DFT results

Compound & Symmetry & System & Theory & Remark & Result \\
\hline
La2Cu4GaSi3 (lanthanum copper gallium silicide) & P-4m2 & - & r²SCAN & - & bulk modulus 108 GPa \\
dinickel silicide (001) [Pnma] on top of CuBSe2(110) [I-42d] & - & - & r2SCAN+rVV10 & - & shortest distance across 1.98 Å; interface dipole 0.03 eV \\
CdO2Se2Sr2Zn & P3m1 & - & r²SCAN & - & computed band gap 2.12 eV \\
LiAsSe2 & Cc & Se vacancy, site 4a at 0.01 0.26 0.52 & r2SCAN with HSE06 band edges & further charges may be stable & unpaired electrons (charge +2) 0.00; unpaired electrons (charge +1) 1; unpaired electrons (charge 0) 0.00 \\
(100)-oriented BaCa2OSb2Sr surface & I4mm & 4.8 Å thin film & HSE06 & - & computed smallest direct gap 1.123 eV \\
CaBe2N2 (calcium beryllium nitride) & I4/mcm & 300 K & r²SCAN & - & frequency below which heat is carried in 100 nm grains (50%) 250 cm-1; frequency below which heat is carried in 100 nm grains (90%) 588 cm-1 \\
RbLiCoCl4 (rubidium lithium cobalt chloride) & P21/m & - & r2SCAN+U+rVV10 & - & electron density of states mass 17 m_e; effective density of conduction states at 300 K 1.8e+21 per cm³; distance to the next conduction band of its spin 0.12 eV; hole mass 3.7 m_e; hole density of states mass 7.0 m_e; effective density of valence states at 300 K 4.7e+20 per cm³ \\
low quartz (silica) & - & N_{O}-C_{O} associate & HSE06 & C_O–N_O(-1) has rearranged away from the named sites; C_O–N_O(-1) may not be converged & net spin moment (charge -1) 0 μB \\
Lu2ScZrP4 (lutetium scandium zirconium phosphide) & P2/m & - & revTPSS & - & density of states within about 0.2 eV of the Fermi level 0.213 states/eV per atom \\
intermetallic MnCo10Ga4Al5 & I4/m & - & r²SCAN & - & bulk modulus 178 GPa \\
Cu2GeMgTe4 & I-42m & - & HSE06 & - & computed least direct gap 0.94 eV; computed band gap with spin-orbit coupling 0.66 eV \\
OSrTeZn & P63mc & - & PBEsol & - & volume 22.9 Å³ per atom \\
AsBa2BiGe & P21/m & - & r2SCAN+rVV10 & - & sunlight absorbed by an opaque piece 63 %; daylight through a 10 nm film 43 %; width of hyperbolic range 0.00 eV; mean interband ε2 from 800 to 2500 nm 11 \\
CrMnIrGe (chromium manganese iridium germanide) & F-43m & - & r²SCAN & - & colour CIELAB (L*) 74; colour CIELAB (a*) 0.00; colour CIELAB (b*) 0.00; colour CIELAB (C*) 0.00 \\
MgMoTeO6 (magnesium telluromolybdate) & P21212 & V_{Mo} & HSE06 & - & transition level above valence band (+2/+1) 1.10 eV; transition level below conduction band (+2/+1) 3.09 eV; transition level above valence band (+1/0) 1.12 eV; transition level below conduction band (+1/0) 3.07 eV; transition level above valence band (0/-2) 1.79 eV; transition level below conduction band (0/-2) 2.40 eV \\
As2Ni7P2Si & I4/mmm & - & r²SCAN & - & colour CIELAB (L*) 84; colour CIELAB (a*) -2; colour CIELAB (b*) 5; colour CIELAB (C*) 5 \\
ZrIrAuAl & F-43m & - & PBEsol & - & density of states within about 0.2 eV of the Fermi level 0.588 states/eV per atom; mean Fermi velocity 4.702 10⁵ m/s \\
InNbF8 & P1 & (001) surface & band alignment in G0W0 (on r2SCAN's bands) & from the mean of two unlike faces & surface ionisation energy by G0W0 11.92 eV; surface electron affinity by G0W0 3.35 eV \\
Nd3Au3Bi4 & I-43d & at 600 K & r2SCAN+rVV10 & - & frequency below which heat is carried (50%) 24 cm-1; frequency below which heat is carried (90%) 55 cm-1 \\
Be4SiAs & Cmmm & - & Meep, on r2SCAN & - & wire-grid extinction ratio at 365 nm 46.1 dB; wire-grid transmittance at 365 nm 51 % \\
intermetallic NiPdPt2 & R-3m & - & r²SCAN & - & states at the Fermi level per eV per atom of its element (Ni 3d) 0.31; states at the Fermi level per eV per atom of its element (Pd 4d) 0.63; states at the Fermi level per eV per atom of its element (Pt 5d) 0.55 \\
Sr2SeS & P4/mmm & - & PET-OMat-S (machine-learned potential) & - & volume 29.6 Å³ per atom \\
Ta2Zn3Ge (tantalum zinc germanide) & P63/mmc & - & r²SCAN & - & states at Fermi level with spin-orbit coupling 0.25 per eV per atom \\
Ti7N8 (titanium nitride) & Fmm2 & - & r²SCAN & - & shear modulus 173 GPa; Young's modulus 423 GPa \\
Zr3V3C & Fd-3m & (100) surface & PBEsol & - & work function 3.74 eV \\
V(SO4)2 (vanadium(IV) sulfate) & P1 & - & r2SCAN+U & - & magnetisation 0.081 T \\
GeH on HfSSe & - & - & r2SCAN+rVV10 & unreliable, as it has next to no gap & binding energy 8.99 meV/Å²; spacing 2.67 Å; interface dipole -0.0253 eV \\
(101)-oriented AlB2Fe2 MAB phase surface & - & - & PBEsol & - & surface energy 2.13 J/m² \\
CeNi2Al5 & Immm & - & r²SCAN & - & mean Bader basin volume (Ce) 21.5 Å³; mean Bader basin volume (Ni) 28.5 Å³; mean Bader basin volume (Al) 10.9 Å³ \\
K2Pu2Cl7 (potassium plutonium chloride) & Cmmm & - & r2SCAN+rVV10 & - & magnetic moment 1.00 μB per atom \\
Mg5ZnO6 & C2/m & interstitial O & r2SCAN with HSE06 band edges & further charges may be stable & zero phonon line (hole capture at charge -2) 4.35 eV; relaxation energy (hole capture at charge -2) 2.03 eV; mean phonon energy (hole capture at charge -2) 47 meV; lower bound on the Huang Rhys factor (hole capture at charge -2) 42.9; classical barrier to nonradiative capture (hole capture at charge -2) 0.66 eV; emission peak if radiative (hole capture at charge -2) 2.32 eV \\
HLi3Mn2O14P4 & P1 & - & HSE06 & - & computed band gap 5.44 eV \\